Calculated properties

At the DD-r2SCANH level, SrCa2PbTeSe3 (space group Pm, No. 6) shows a calculated band gap of 3.3 eV. According to r²SCAN, Mg4CdZnO6 (space group P-3m1) has a hole mass (harmonic mean over directions) of 1.330 m_e.